Calculated properties

DFT (r2SCAN) gives WReAlSi (P4/nmm) a net magnetisation per formula unit of 0.00 Bohr magnetons.
hybrid DFT (HSE06) gives Bi3In5S12 (P-1) a net magnetisation per formula unit of 0.00 Bohr magnetons.
r2SCAN+rVV10 predicts that Al$_2$SeO$_6$ (Pnnm) has a net magnetisation per formula unit of 0.00 Bohr magnetons.
PBE+D3(BJ) gives TiReS3Se (P3m1) a net magnetisation per formula unit of 0.37 Bohr magnetons.